compound & symmetry & system & method & result \\
\hline
hexagonal Fe1 Mn1 & #183 & - & DFT-HSE06 & magnetic moment per atom 3.36 Bohr magnetons per atom \\
orthorhombic Ag1 Ca2 Si3 & #69 & (111) face, 2 Si termination above 2 Ca & DFT-r2SCAN & workfunction 3.96 eV \\
hexagonal P1 Pd6 Zn2 & #189 & - & DFT-r2SCAN & (ρλ)_max (worst transport axis) 16.3 ×10⁻¹⁶ Ω m² \\
trigonal Bi1 Ti1 Zr6 & #143 & - & MACE-MPA-0 (machine-learned potential) & K$_0$ 71 GPa \\
tetragonal Ag1 Mg1 Pd2 & #123 & - & DFT-r2SCAN & 450 nm reflectance 55 %; 550 nm reflectance 59 %; 633 nm reflectance 58 %; 650 nm reflectance 58 % \\
rhombohedral Sn1 Sr1 Te2 & #166 & - & r²SCAN+rVV10 & B/G 1.69; longitudinal elastic wave velocity (v$_l$) 3.63 km/s; shear sound velocity 2.09 km/s; mean sound speed 2.32 km/s; Debye characteristic temperature 211 K; glass limit of κ$_{lat}$ 0.41 W/(m K) \\
hexagonal K1 Sb1 Sn1 & #186 & 121Sb Mössbauer spectrum & r²SCAN+rVV10 & Sb isomer shift relative to InSb -0.20 mm/s; antimony nuclear quadrupole coupling e²Qq 5.71 mm/s; principal component of the electric field gradient at the antimony site -13.0 ×10²¹ V/m²; EFG asymmetry parameter η at the Sb site 0.00 \\
cubic C1 Ru3 Ti1 & #221 & lattice fixed to that of ZrRu$_3$C & DFT (LDA) & mean density of states in a window of roughly ±0.2 eV centred on E$_F$ 0.307 states/eV per atom \\